Task: estimate the DFT-HSE06 result for Ti6CO2 (No. 162).
Answer: B_0 207 GPa

Q: What does r2SCAN + spin-orbit coupling give for PaSr2K3O6 (No. 12)?
A: The hole-band spin splitting is 0.00 meV, the coefficient α of the SOC-induced valence-band spin splitting is 0.00 eV Å, the energy separation of the spin-split conduction bands is 0.00 meV and the spin-splitting coefficient α for conduction electrons is 0.00 eV Å.

Task: estimate the DFT-HSE06 result for BaSiH6 (No. 166).
Answer: theoretical smallest direct gap 4.10 eV and theoretical E_g^SOC 2.73 eV

Q: What does r2SCAN+rVV10 give for Cs2SiOS2 (P-1)?
A: The ΔE_hull is 33 meV atom⁻¹, the cohesive energy E_c is 4.37 eV/atom and the mass per unit volume is 3.46 g/cm³.

Task: estimate the r2SCAN+rVV10 shifted to the HSE06 gap result for K2NdP2S7 (P21/c) (remark: 4f levels left out).
Answer: threshold energy for direct absorption of 1 per micrometer 3.66 eV, theoretical excess of the optical onset over the energy gap 0.36 eV, threshold energy for direct absorption of 10 per micrometer 4.16 eV, α_dir(589 nm) 0.00 per μm and limiting efficiency of a 0.5-micrometre-thick solar cell based on the direct absorption spectrum 1.1 %

Task: estimate the DFT-r2SCAN result for GdRuO4 (C2/c).
Answer: main component V_zz of the EFG tensor at Gd -18.5 ×10²¹ V/m², gadolinium electric field gradient (EFG) asymmetry parameter 0.07, magnitude of e²qQ/h at the Gd site 570 MHz, highest nuclear quadrupole resonance frequency of gadolinium 285 MHz, main component V_zz of the EFG tensor at Ru 3.84 ×10²¹ V/m² and ruthenium electric field gradient (EFG) asymmetry parameter 0.71

Q: What does DFT-r2SCAN give for Pd2MoGe3 (No. 26)?
A: The unscreened plasma energy of the conduction electrons is 3.20 eV, the minimum unscreened plasma energy over polarizations is 2.23 eV, the lowest volume plasmon energy E_p is 18.93 eV, the fraction of incident sunlight absorbed by an opaque specimen is 49 %, the visible light transmittance of a 10 nm film is 22 % and the hyperbolic bandwidth is 0.00 eV.

Task: estimate the r2SCAN+rVV10 result for CaSn2O3 (Pnma).
Answer: ΔE_hull 114 meV atom⁻¹, cohesive energy E_c 4.98 eV/atom, mass per unit volume 5.03 g/cm³ and E_form (SOC) -2.028 eV/atom

Q: What does vdW-DF2 give for Ga2Cu2La (No. 129) (on the lattice of LaIr2Ga2)?
A: The D(E) averaged from about 0.2 eV below to about 0.2 eV above E_F is 0.710 states/eV per atom.

Task: estimate the r2SCAN+rVV10 result for BiZn2K2As (No. 187).
Answer: K 3p orbital occupancy per atom 6.0, occupied K 3p band center relative to the Fermi level -14.94 eV, Zn 3d orbital occupancy per atom 10, occupied Zn 3d band center relative to the Fermi level -7.69 eV, Bi 6s orbital occupancy per atom 1.8 and occupied Bi 6s band center relative to the Fermi level -11.12 eV

Q: What does DFT-r2SCAN give for CuPd2 (No. 139)?
A: The theoretical E_g is 0.0 eV.

Q: What does r2SCAN+rVV10 with HSE06 band edges give for P63/mmc Dy(0001) on R-3m LaCuO2(01-12) (remark: this method failed a lab check: a barrier's change between two metals on one substrate; 4f levels left out)?
A: The n-type Schottky barrier height is 0.99 eV and the p-type Schottky barrier height is 2.83 eV.

Q: What does DFT-r2SCAN give for Ga3AuRh4 (No. 123)?
A: The main component V_zz of the EFG tensor at Rh is -3.55 ×10²¹ V/m² and the rhodium electric field gradient (EFG) asymmetry parameter is 0.61.

Task: estimate the TASK result for MoW3O12 (No. 107) (-2.4% uniaxial strain along [100]).
Answer: median photon energy of the optical transitions 5.713 eV

Task: estimate the DFT-r2SCAN result for NiAlRu2 (No. 25).
Answer: formation energy -0.2 eV/atom

Task: estimate the DFT-r2SCAN result for CaAsP (No. 5).
Answer: theoretical smallest direct gap 0.93 eV

Q: What does PBEsol+DMFT give for Ag2CoMgCs2S4 (No. 21)?
A: The long-time d-shell moment in the paramagnet (maximum over sites) is 2.821 Bohr magnetons and the maximum equal-time d-shell moment is 2.859 Bohr magnetons.

Q: What does r2SCAN+rVV10 give for Bi4Pd4Ba3 (No. 47)?
A: The avg. Bader vol. (Ba) is 27.8 Å^3, the avg. Bader vol. (Pd) is 26.1 Å^3 and the avg. Bader vol. (Bi) is 32.4 Å^3.

Task: estimate the DFT-HSE06 result for HgTlLiF4 (No. 11).
Answer: theoretical E_g 3.5 eV

Task: estimate the DFT-r2SCAN result for GaIn6Mg2 (No. 12).
Answer: In 5s orbital occupancy per atom 1.3, occupied In 5s band center relative to the Fermi level -4.90 eV, In 5p orbital occupancy per atom 2.0, occupied In 5p band center relative to the Fermi level -3.56 eV, Ga 4s orbital occupancy per atom 1.5 and occupied Ga 4s band center relative to the Fermi level -5.21 eV

Q: What does DFT-PBEsol give for MnRuZn4 (P4/mmm)?
A: The D(E) averaged from about 0.2 eV below to about 0.2 eV above E_F is 0.619 states/eV per atom, the spin polarization near the Fermi level is -17.45 %, the shear modulus (VRH average) is 51.01 GPa, the Young's modulus E in the Hill approximation is 135.3 GPa, the C11 is 168.6 GPa and the C12 is 110.4 GPa.

Task: estimate the r2SCAN+U result for the (101) surface of GaCrTeO6 (P42nm) (ending in O over Cr, from the bulk band edges).
Answer: surface ionisation energy 6.3 eV

Q: What does r2SCAN with HSE06 band edges give for Cu replacing Mg in MgSr2H6 (No. 164) (in equilibrium with the phases into which the crystal would decompose) (remark: further charges may be stable)?
A: The formation energy in the +3 charge state with the Fermi level at the valence band maximum is -1.32 eV, the formation energy in the +2 charge state with the Fermi level at the valence band maximum is -0.58 eV, the formation energy in the +1 charge state with the Fermi level at the valence band maximum is 0.24 eV, the formation energy in the 0 charge state with the Fermi level at the valence band maximum is 2.30 eV and the formation energy in the -1 charge state with the Fermi level at the valence band maximum is 4.23 eV.

Task: estimate the AM05 result for Ni2Co5Mn (No. 139).
Answer: D(E) averaged from about 0.2 eV below to about 0.2 eV above E_F 1.192 states/eV per atom, spin polarization near the Fermi level -41.66 % and maximum local spin moment 2.861 Bohr magnetons